orthorhombic Lu2NpSc2Pt5 in Cmcm
functional: PBEsol
net magnetic moment: 0.00 μB per formula unit

rhombohedral CuRuO2 in R-3m
functional: LDA
magnetic moment per formula unit: 0.00 μB

RuNbO4 in C2/m
functional: r2SCAN
remark: the magnetic order is undecided
net magnetic moment: 1.00 μB per formula unit

rhombohedral Ni3Se8 in R-3
functional: r2SCAN
remark: the magnetic order is undecided
magnetic moment: 0.97 μB per formula unit

h-BN-type zinc oxide
functional: HSE06
total spin moment per formula unit: 0.00 μB

GdAgSi in P-62m
functional: r2SCAN
remark: other calculations of this phase find no net moment
total spin moment: 7.06 μB/formula unit

orthorhombic lanthanum orthoantimonate in Pbcn
functional: HSE06
magnetic moment per formula unit: 0.00 μB

V5Cr5Ge6 in Cm
functional: r2SCAN
magnetic moment per formula unit: 0.60 μB